{"compound": "LaIr2Ge2", "space_group": "I4/mmm", "method": "PBEsol", "volume per atom [Å3/atom]": 18.3}
{"compound": "NaVO3", "space_group": "R-3", "method": "PBEsol", "high-frequency dielectric constant": 4.79, "minimum optical phonon frequency at q = 0 [1/cm]": 168, "highest zone-centre vibrational frequency including the LO shift [1/cm]": 854, "birefringence in the static limit": 2.78, "ω_min of the polar optical modes [1/cm]": 176}
{"compound": "B1 Cu1 S3 Zn1", "space_group": "C222, No. 21", "method": "r2SCAN", "density [g/cm³]": 4.13, "energy of cohesion [eV atom⁻¹]": 3.96}
{"compound": "Fe2O2F", "space_group": "C2/c", "method": "r²SCAN+rVV10", "volume per atom [Å3/atom]": 10.5}